{"compound": "AgCd2GaSe4", "space_group": "I-42m", "method": "r2SCAN and r2SCAN+rVV10", "refractive indices for light polarised (across c)": 2.662, "refractive indices for light polarised (along c)": 2.645}
{"compound": "ZnSiAsP", "space_group": "I2₁2₁2₁", "method": "r2SCAN meta-GGA", "refractive indices for light polarised (along a)": 3.182, "refractive indices for light polarised (along b)": 3.180, "refractive indices for light polarised (along c)": 3.209}